## triclinic C15H13NiS4 [P-1, #2]
HSE results
calculated bandgap: 1.8 eV

## rhombohedral TiSiC2 [R3m, #160]
GGA-PBEsol results
calculated bandgap: 1.2 eV